First-principles data

Sn₂ZnCuCa in I4̄m2
functional: DFT-r2SCAN
conventional cell volume: 222.4 Å³
number of formula units Z: 2